First-principles data

Calculations on GaMoO$_{2}$ in P2/c with r2SCAN+rVV10 yield a cell volume (Z = 2) of 90.64 Å³. Calculations on antifluorite dipotassium monoxide with rMS-RPBEl yield a cell volume of 288.1 Å³ and a number of formula units Z of 4. Calculations on Mo$_{9}$O$_{23}$F$_{8}$ in Cm with r2SCAN+U+rVV10 yield a cell volume (Z = 2) of 1068 Å³. With DFT-PBEsol, we obtain for InAlP2 in P-4m2 a cell volume of 91.00 Å³, a number of formula units Z of 1 and a volume per atom of 22.75 Å³. With DFT-r2SCAN, we obtain for ZrP$_{2}$O$_{7}$ (zirconium(IV) pyrophosphate) in Pnnm a cell volume (Z = 2) of 313.8 Å³. Calculations on RuIrNi$_{2}$Si$_{8}$ in P4/mmm with PET-OMat-S (machine-learned potential) yield a cell volume (12 atoms) of 172.3 Å³ and a volume per atom of 14.36 Å³. With rigid-ion Morse (force field), we obtain for ilmenite-type magnesium metasilicate a cell volume (hexagonal axes, 30 atoms) of 277.7 Å³ and a volume per atom of 9.257 Å³. With DFT-PBE, we obtain for SnPb3Ge4 in Amm2 a cell volume (16 atoms) of 521.5 Å³.